r2SCAN with HSE06 band edges run on orthorhombic bismuth orthotantalate, Bi_i defect (remark: further charges may be stable) finished: trap depth Ec − Et (4+/5+) = 3.67 eV, trap level Et − Ev (3+/4+) = 0.92 eV, trap depth Ec − Et (3+/4+) = 3.54 eV, trap level Et − Ev (+/3+) = 3.01 eV, trap depth Ec − Et (+/3+) = 1.44 eV
SevenNet-0 (machine-learned potential) run on MgHgTeSe (space group Cm) finished: compression modulus = 39 GPa
r²SCAN run on Y2Rh2Ga (space group Immm) finished: compression modulus = 114 GPa
r2SCAN with spin–orbit coupling run on Sr2AgAuO4 (space group C2/m), conduction electrons finished: maximum power factor divided by relaxation time at 300 K = 16 ×10¹⁰ W/(m K² s), maximum power factor divided by relaxation time at 600 K = 41 ×10¹⁰ W/(m K² s), maximum power factor divided by relaxation time at 900 K = 61 ×10¹⁰ W/(m K² s)
GAM run on HgMgZnS3 (space group Cm) finished: formation energy = -0.5 eV atom⁻¹
r²SCAN run on Cu7In (space group Fm-3m), Mn_Cu defect (next to 10 Cu and 2 In), on 1 of 28 sublattice sites finished: a-axis length = 7.428 angstrom, mean dopant–neighbour distance over the 12 closest atoms = 2.654 angstrom, relative change in volume per atom = 0.939 %
r²SCAN run on Sr2Au4In3Ga (space group P-4m2) finished: number of electrons in occupied 4s states per Ga atom = 1.4, mean energy of the filled gallium 4s states measured from the Fermi level = -6.01 eV, number of electrons in occupied 4p states per Ga atom = 2.4, mean energy of the filled gallium 4p states measured from the Fermi level = -2.82 eV
r2SCAN+U run on vanadium trifluoride (VF3) (space group C2/c), (100)-oriented surface, half a plane of F termination above F and V finished: surface energy = 0.7 J/m2